Compound & Symmetry & Method & Result \\
\hline
Pt2Mo-type MoNi2 & Immm & HSE06 & unit cell volume (Z = 2) 71.29 Å³; volume per atom 11.88 Å³ \\
orthorhombic CuZnAlAs$_{2}$ (copper zinc aluminum arsenide) & Pmmm, #47 & PBE & unit cell volume 100.9 Å³; number of formula units Z 1; volume per atom 20.18 Å³ \\
trigonal AuGaSeTe & P$\bar{3}$m1, #164 & PBE+D3(BJ) & volume of the unit cell 197.2 Å³; number of atoms in the cell 8; volume per atom 24.65 Å³ \\
Ta2Ni2SiP & Pmc21 & PBE & conventional cell volume (Z = 2) 159.1 Å³ \\
tetragonal manganese orthogermanate (Mn$_{2}$GeO$_{4}$) & I$\bar{4}$, #82 & r2SCAN+U & unit cell volume 199.9 Å³; number of atoms in the cell 14 \\
trigonal CaZnBiH (calcium zinc bismuth hydride) & P3m1, #156 & PBEsol & unit cell volume (Z = 1) 80.04 Å³; volume per atom 20.01 Å³ \\
tetragonal Bi$_{2}$ZrO$_{4}$Cl$_{2}$ & P4/mmm, #123 & r2SCAN+rVV10 & volume of the unit cell 161.7 Å³; number of atoms in the cell 9 \\
tetragonal Ag$_{2}$PS$_{4}$ & I$\bar{4}$2m, #121 & PET-OMat-S (machine-learned potential) & conventional cell volume (Z = 2) 339.8 Å³; volume per atom 24.27 Å³ \\
tetragonal YCr$_{2}$Si$_{2}$ (yttrium chromium silicide) & I4/mmm, #139 & PBEsol & unit cell volume (10 atoms) 157.5 Å³ \\
CuHfO3 & P-1 & r2SCAN & volume of the conventional unit cell (Z = 2) 129.2 Å³ \\
monoclinic In$_{4}$Al$_{2}$P$_{3}$Sb$_{2}$As & Cm, #8 & PBEsol & unit cell volume 640.6 Å³; number of atoms in the cell 24; volume per atom 26.69 Å³ \\
hexagonal TaFeB (tantalum iron boride) & P$\bar{6}$2m, #189 & r2SCAN & unit-cell volume (Z = 3) 98.73 Å³; volume per atom 10.97 Å³ \\
Rb2GaScO4 & P2/m & vdW-DF3-opt1 & unit cell volume 110.1 Å³; number of formula units Z 1 \\
monoclinic Co$_{2}$PtPdSi$_{4}$ (cobalt platinum palladium silicide) & Pm, #6 & PBEsol & unit cell volume (Z = 1) 103.9 Å³; volume per atom 12.98 Å³ \\
triclinic BaSrCu$_{2}$O$_{8}$ (barium strontium copper oxide) & P1, #1 & HSE06 & volume of the conventional unit cell 167.1 Å³; number of formula units Z 1 \\
CuAu-ordered Ga$_{2}$PAs & - & PET-OMAD-S (machine-learned potential) & unit-cell volume 85.48 Å³; number of formula units Z 1 \\
YZr5Al4 & P4/mmm & r2SCAN+D3(BJ)-ATM & conventional cell volume 204.8 Å³; number of formula units Z 1 \\
Fe5Al6 & Immm & r2SCAN & unit cell volume 291.9 Å³; number of formula units Z 2 \\
hexagonal osmium diboride (OsB$_{2}$) & P6$_{3}$/mmc, #194 & PBEsol & cell volume V 53.64 Å³; number of atoms in the cell 6 \\
rhombohedral Na$_{2}$ZrTeO$_{6}$ & R3, #146 & r2SCAN & volume of the conventional unit cell (hexagonal axes) 395.4 Å³; number of atoms in the cell 30 \\
LiMg15 & P-6m2 & r2SCAN & unit cell volume (Z = 1) 357.9 Å³ \\
tetragonal yttrium nickel borocarbide (YNi$_{2}$B$_{2}$C) & I4/mmm, #139 & PET-OMat-S (machine-learned potential) & volume of the conventional unit cell (Z = 2) 130.3 Å³ \\
fct CoPt & - & r2SCAN & unit-cell volume (2 atoms) 26.70 Å³; volume per atom 13.35 Å³ \\
monoclinic HfTi$_{3}$O$_{8}$ (hafnium titanium oxide) & Cm, #8 & GFN1-xTB (tight binding) & unit cell volume (24 atoms) 269.9 Å³ \\